RbPtO2 (Cmcm)
functional: r²SCAN
elastic stiffness constant C11: 19.9 GPa
elastic stiffness constant C12: 22.9 GPa
elastic stiffness constant C13: 14.9 GPa
elastic stiffness constant C22: 63.8 GPa
elastic stiffness constant C23: 27.4 GPa
elastic stiffness constant C33: 206 GPa

KLaTe2 (R-3m)
functional: r²SCAN+rVV10
shear elastic modulus: 17.2 GPa
Young modulus: 43.0 GPa
Poisson's coefficient ν: 0.25
crystallographic density Dx: 4.69 g/cc
bulk modulus (K): 28.3 GPa
AU: 1.0

AgBC4P4 (P-43m)
functional: HSE
remark: doubtful
hole effective mass mh* harmonically averaged over directions: 2.304 m_e

RuVCoGa (F-43m)
functional: HSE
ΔHf: -0.50 eV atom⁻¹

gaspéite (nickelous carbonate)
functional: B3LYP
calculated bandgap energy: 5.14 eV

EuRuGeSi (P21/m)
functional: r²SCAN
total magnetic moment per atom: 0.00 μB per atom

Ni2AuGa (P4/mmm)
functional: PBEsol+DMFT
largest local d moment surviving at long times in the paramagnet: 0.085 μB
largest instantaneous d-electron local moment: 0.988 μB
quasiparticle mass enhancement: 1.478

CrPd9Cu2 (P4/mmm)
functional: r²SCAN
total magnetic moment per atom: 0.00 μB per atom